DFT results

Li2Ta4O11 (R-3c, No. 167)
functional: r²SCANh
conventional cell volume (hexagonal axes, Z = 6): 1216 Å³
volume per atom: 11.92 Å³

La2Au3Zn4Sn (P-4m2, No. 115)
functional: DFT (r2SCAN)
unit-cell volume (Z = 1): 211.3 Å³
volume per atom: 21.13 Å³

Cd2BiAsTe6 (P31m, No. 157)
functional: PET-OMat-S (machine-learned potential)
cell volume V: 326.2 Å³
number of formula units Z: 1

Lu3NTe3 (P-62m)
functional: PET-OMat-S (machine-learned potential)
unit-cell volume (Z = 1): 189.2 Å³

ordered Ge1.5SnSi0.5N4 (R-3m, No. 166)
functional: PET-OMAD-S (machine-learned potential)
volume of the conventional unit cell (hexagonal axes, 42 atoms): 449.6 Å³
volume per atom: 10.70 Å³

Sc4Cu3Ag3 (Amm2)
functional: DFT (r2SCAN)
unit cell volume (Z = 2): 349.8 Å³

CoNi5Rh (Cm, No. 8)
functional: DFT (r2SCAN)
cell volume (Z = 2): 156.0 Å³

Cd6Te4SSe (Cm, No. 8)
functional: Stillinger-Weber (force field)
unit cell volume: 748.3 Å³
number of atoms in the cell: 24
volume per atom: 31.18 Å³

ZrNiAgSi2 (I-4m2, No. 119)
functional: r²SCAN+rVV10
unit cell volume (10 atoms): 150.7 Å³

Ti2V2CN3 (Imm2)
functional: DFT (r2SCAN)
cell volume V: 146.7 Å³
number of atoms in the cell: 16

Gd2Te4O11 (C2/c, No. 15)
functional: DFT (r2SCAN)
cell volume (68 atoms): 1013 Å³

MnF3 (Pm-3m, No. 221)
functional: r²SCAN+U
volume of the unit cell: 56.48 Å³
number of atoms in the cell: 4